Calculated properties

formula  space group  theory  remark  result
Li₂TeO₄  Pbcn  r²SCAN+rVV10  -  net magnetic moment 0.00 μB per formula unit
CeMnAsO  P4/nmm  DFT-r2SCAN  -  magnetic moment per formula unit 0.00 μB
hexagonal Laves phase NbFe₂  -  rVV10  -  magnetic moment 0.42 μB/formula unit
Ba₃Mn₄Rh₂As₆  I4/mmm  DFT-r2SCAN  -  M_tot 0.00 μB per formula unit
SrEuCa₁₂  R3̄  DFT-HSE06  another spin order may be lower  total spin moment 8.72 μB/formula unit
RuAg  P4/mmm  DFT-r2SCAN  doubtful; another spin order may be lower  net magnetic moment 1.50 μB per formula unit
chalcopyrite MnGeAs₂  -  optB86b-vdW  in its own antiferromagnetic order  M_tot 0.00 μB per formula unit
MnFe₂Co₃Sn₆  P2/m  DFT-r2SCAN  -  total spin moment 0.00 μB per formula unit